Compound; Space group; System; Theory; Remark; Result
In2SbGaAlAs5; Cm; -; MACE-MPA-0 (machine-learned potential); doubtful: the cell is unstable against strain in DFT; "shear modulus (Hill average) 9.25 GPa; Young's modulus (Hill average) 26.13 GPa; Poisson's ratio (Hill average) 0.412; longitudinal speed of sound in a polycrystal 3.558 km/s; transverse speed of sound in a polycrystal 1.377 km/s; elastic Debye temperature 153.1 K"
potassium ruthenium iodide K2RuI6; Fm-3m; -; MACE-MPA-0 (machine-learned potential); -; "shear modulus (Hill average) 2.21 GPa; Young's modulus (Hill average) 6.14 GPa; elastic constant C11 11.12 GPa; elastic constant C12 8.58 GPa; elastic constant C44 3.20 GPa; Poisson's ratio (Hill average) 0.391"
Mg3Pb4S7; R-3m; -; PET-MAD-S 1.6 (machine-learned potential); -; "shear modulus (Hill average) 35.21 GPa; Young's modulus (Hill average) 89.21 GPa; elastic constant C11 98.29 GPa; elastic constant C12 39.70 GPa; elastic constant C13 45.76 GPa; elastic constant C33 118.3 GPa"
Ge2SnS3; P-3m1; -; PBEsol; -; "shear modulus (Hill average) 43.87 GPa; Young's modulus (Hill average) 108.3 GPa; elastic constant C11 120.8 GPa; elastic constant C12 28.16 GPa; elastic constant C13 51.29 GPa; elastic constant C33 109.5 GPa"
HfSiC2; P6_3mc; -; PET-OMat-S (machine-learned potential); -; "shear modulus (Hill average) 56.63 GPa; Young's modulus (Hill average) 151.9 GPa; elastic constant C11 265.1 GPa; elastic constant C12 104.6 GPa; elastic constant C13 90.21 GPa; elastic constant C33 344.8 GPa"
AlGa2AsN2; P3m1; -; PET-MAD-S 1.6 (machine-learned potential); -; "shear modulus (Hill average) 58.16 GPa; Young's modulus (Hill average) 151.9 GPa; elastic constant C11 196.8 GPa; elastic constant C12 84.31 GPa; elastic constant C13 87.74 GPa; elastic constant C33 270.6 GPa"
Sc2TeSe; P-6m2; -; PET-OMat-S (machine-learned potential); -; "shear modulus (Hill average) 34.24 GPa; Young's modulus (Hill average) 87.97 GPa; energy relative to the P63/mmc structure 50.59 meV/atom; Poisson's ratio (Hill average) 0.284; longitudinal speed of sound in a polycrystal 4.631 km/s; transverse speed of sound in a polycrystal 2.542 km/s"
Cd5S2Se2Te; Imm2; -; PET-MAD-S 1.6 (machine-learned potential); -; "shear modulus (Hill average) 15.61 GPa; Young's modulus (Hill average) 42.40 GPa; Poisson's ratio (Hill average) 0.358; longitudinal speed of sound in a polycrystal 3.650 km/s; transverse speed of sound in a polycrystal 1.715 km/s; elastic Debye temperature 188.1 K"
strontium copper zirconium selenide Sr2Cu2ZrSe5; C2/m; -; MACE-MPA-0 (machine-learned potential); -; "shear modulus (Hill average) 23.73 GPa; Young's modulus (Hill average) 60.39 GPa; Poisson's ratio (Hill average) 0.273; longitudinal speed of sound in a polycrystal 3.720 km/s; transverse speed of sound in a polycrystal 2.080 km/s; elastic Debye temperature 239.4 K"
intermetallic TiFeNi2; I4/mmm; in the TiFePt2 lattice; EAM (force field); -; "shear modulus (Hill average) 18.25 GPa; Young's modulus (Hill average) 50.52 GPa; elastic constant C11 81.47 GPa; elastic constant C12 75.01 GPa; elastic constant C13 65.13 GPa; elastic constant C33 82.99 GPa"
titanium zinc carbide Ti2Zn2C; R-3m; -; MACE-MPA-0 (machine-learned potential); -; "shear modulus (Hill average) 41.83 GPa; Young's modulus (Hill average) 110.9 GPa; elastic constant C11 182.2 GPa; elastic constant C12 70.63 GPa; elastic constant C13 62.31 GPa; elastic constant C33 198.2 GPa"
magnesium lead mercury telluride MgPb2HgTe4; P2/m; -; PET-OMat-S (machine-learned potential); -; "shear modulus (Hill average) 13.51 GPa; Young's modulus (Hill average) 36.41 GPa; Poisson's ratio (Hill average) 0.348; longitudinal speed of sound in a polycrystal 2.772 km/s; transverse speed of sound in a polycrystal 1.339 km/s; elastic Debye temperature 141.6 K"
intermetallic Ta2Mn2Ir3Rh; Fmmm; -; PET-OMat-S (machine-learned potential); -; "shear modulus (Hill average) 122.1 GPa; Young's modulus (Hill average) 306.3 GPa; highest zone-centre vibration of the computed cell 248.7 cm⁻¹; energy of mixing from TaMnIr2 and TaMnRh2 in the P4/mmm structure -4.592 meV/atom; Poisson's ratio (Hill average) 0.254; longitudinal speed of sound in a polycrystal 4.775 km/s"
intermetallic Ba2SnBi2; Cmc2_1; -; PET-OMat-S (machine-learned potential); -; "shear modulus (Hill average) 10.87 GPa; Young's modulus (Hill average) 28.13 GPa; Poisson's ratio (Hill average) 0.293; longitudinal speed of sound in a polycrystal 2.401 km/s; transverse speed of sound in a polycrystal 1.298 km/s; elastic Debye temperature 124.3 K"
AlB4As5; R3m; -; PET-OMat-S (machine-learned potential); -; "shear modulus (Hill average) 78.91 GPa; Young's modulus (Hill average) 188.9 GPa; elastic constant C11 203.1 GPa; elastic constant C12 34.45 GPa; elastic constant C13 53.25 GPa; elastic constant C33 257.9 GPa"
intermetallic Co3Al2; R-3m; -; MACE-MPA-0 (machine-learned potential); -; "shear modulus (Hill average) 40.47 GPa; Young's modulus (Hill average) 110.0 GPa; elastic constant C11 218.1 GPa; elastic constant C12 125.1 GPa; elastic constant C13 53.89 GPa; elastic constant C33 270.8 GPa"
zirconium nickel boride ZrNi2B2; I4/mmm; -; SevenNet-l3i5 (machine-learned potential); -; "shear modulus (Hill average) 98.55 GPa; Young's modulus (Hill average) 256.3 GPa; elastic constant C11 330.6 GPa; elastic constant C12 175.3 GPa; elastic constant C13 152.3 GPa; elastic constant C33 305.9 GPa"
MgLi2SiTe4; I-42m; -; PET-OMat-S (machine-learned potential); -; "shear modulus (Hill average) 13.13 GPa; Young's modulus (Hill average) 33.96 GPa; elastic constant C11 42.83 GPa; elastic constant C12 25.56 GPa; elastic constant C13 18.76 GPa; elastic constant C33 37.40 GPa"
yttrium rhodium phosphide YRh4P3; P4/mmm; -; PET-MAD-S 1.6 (machine-learned potential); -; "shear modulus (Hill average) 87.00 GPa; Young's modulus (Hill average) 222.9 GPa; elastic constant C11 278.6 GPa; elastic constant C12 134.7 GPa; elastic constant C13 105.8 GPa; elastic constant C33 280.3 GPa"
MnAl; Pm-3m; -; r2SCAN; doubtful: the cell is unstable against strain in DFT; "shear modulus (Hill average) 52.85 GPa; Young's modulus (Hill average) 134.5 GPa; elastic constant C11 117.8 GPa; elastic constant C12 89.00 GPa; elastic constant C44 116.0 GPa; Poisson's ratio (Hill average) 0.273"
Nb2CoAl3; P63/mmc; -; MACE-MPA-0 (machine-learned potential); -; "shear modulus (Hill average) 89.79 GPa; Young's modulus (Hill average) 226.9 GPa; elastic constant C11 277.3 GPa; elastic constant C12 90.26 GPa; elastic constant C13 103.9 GPa; elastic constant C33 289.8 GPa"
Zr4NiPd; P4/mmm; -; SevenNet-l3i5 (machine-learned potential); -; "shear modulus (Hill average) 26.82 GPa; Young's modulus (Hill average) 75.16 GPa; elastic constant C11 163.0 GPa; elastic constant C12 99.90 GPa; elastic constant C13 113.1 GPa; elastic constant C33 167.2 GPa"
intermetallic Pd2AuIn3; P-3m1; -; SevenNet-0 (machine-learned potential); -; "shear modulus (Hill average) 6.62 GPa; Young's modulus (Hill average) 19.45 GPa; elastic constant C11 122.9 GPa; elastic constant C12 100.2 GPa; elastic constant C13 96.21 GPa; elastic constant C33 115.1 GPa"
ScMnPd6; P4/mmm; -; PET-OMat-S (machine-learned potential); -; "shear modulus (Hill average) 52.22 GPa; Young's modulus (Hill average) 139.0 GPa; elastic constant C11 173.5 GPa; elastic constant C12 118.5 GPa; elastic constant C13 119.6 GPa; elastic constant C33 172.8 GPa"